* Co₄Mn (space group I4/m, No. 87): DFT (LDA) (remark: another spin order may be lower) net magnetic moment 7.91 μB per formula unit
* GdIn3O6 (space group Pc): DFT-r2SCAN (remark: the magnetic order is undecided) magnetic moment per formula unit 0.00 μB